Simulation summary

## Ca4CuAg3Te4F4 in I-42m
PET-MAD-S 1.6+D3(BJ) (machine-learned potential) results
unit cell volume: 642.5 Å³
number of formula units Z: 2
volume per atom: 20.08 Å³

## tetragonal Lu₂MoO₆ (lutetium molybdenum oxide) in I-42m, no. 121
r2SCAN+rVV10 results
unit cell volume: 240.1 Å³
number of formula units Z: 2

## rhombohedral Pt₄Pb₇Sb (platinum lead antimonide) in R3, no. 146
DFT (PBEsol) results
unit cell volume (hexagonal axes): 895.6 Å³
number of formula units Z: 3

## orthorhombic intermetallic Y₂InSn₃ in Cmmm, no. 65
r2SCAN meta-GGA results
unit cell volume (Z = 2): 310.6 Å³

## cubic K₂BiNbO₆ (potassium bismuth niobium oxide) in Fm-3m, no. 225
r2SCAN meta-GGA results
unit cell volume (40 atoms): 541.2 Å³
volume per atom: 13.53 Å³

## orthorhombic GeO₄Sn in Cmmm, no. 65
PET-OMat-S (machine-learned potential) results
unit cell volume: 134.0 Å³
number of formula units Z: 2

## orthorhombic Ge₂Hf₂Ni₄Si₂Zr in Imm2, no. 44
r2SCAN+rVV10 results
unit cell volume: 312.7 Å³
number of atoms in the cell: 22

## monoclinic As₃Ga₃InP in Cm, no. 8
DFT (PBEsol) results
unit cell volume (16 atoms): 373.7 Å³

## rock salt HfN
DFT (PBE) results
unit cell volume: 93.24 Å³
number of atoms in the cell: 8

## monoclinic Ca₃CuGdO₁₆Pd₁₁ in Cm, no. 8
r2SCAN meta-GGA results
unit cell volume: 766.1 Å³
number of formula units Z: 2
volume per atom: 11.97 Å³

## orthorhombic intermetallic Ca₂LaNi in Amm2, no. 38
r2SCAN meta-GGA results
unit cell volume (Z = 2): 262.1 Å³

## rhombohedral HoBi₂RhO₆ (holmium bismuth rhodium oxide) in R3, no. 146
r2SCAN meta-GGA results
unit cell volume (hexagonal axes): 421.5 Å³
number of formula units Z: 3